{"formula": "TaB2(10-12) (P6/mmm) on InGaSb2(001) (P-4m2) [zincblende (100)]", "xc": "r²SCAN+rVV10 with HSE06 band edges", "remark": "this method failed a lab check: a barrier's change between two metals on one substrate", "n-type Schottky barrier height [eV]": -0.221, "p-type Schottky barrier height [eV]": 0.333}
{"formula": "Ir(001) on Si2N2O(010) (sinoite structure)", "xc": "r²SCAN+rVV10 with HSE06 band edges", "n-type Schottky barrier height [eV]": 4.33}
{"formula": "Mo/ZnO(10-10) contact", "xc": "r²SCAN with HSE06 band edges", "remark": "this method failed its lab check", "n-type Schottky barrier height [eV]": -0.04, "p-type Schottky barrier height [eV]": 2.54}
{"formula": "Co2Al9(101) (P2_1/c) on Cu2HgSiSe4(110) (Pmn2_1)", "xc": "r²SCAN+rVV10 with HSE06 band edges", "remark": "this method failed a lab check: a barrier's change between two metals on one substrate", "n-type Schottky barrier height [eV]": 0.01, "p-type Schottky barrier height [eV]": 1.03}